rhombohedral TiSnO₃ in R-3 by HSE06 => formation energy -2.42 eV/atom
CaMg2SbAs in P3m1, 3 + 3 superlattice by PBEsol => formation energy -0.81 eV/atom